Simulation summary

BaGa2HfO6 (space group P4/mmm) by r2SCAN meta-GGA → unit cell volume (10 atoms) 112.7 Å³, volume per atom 11.27 Å³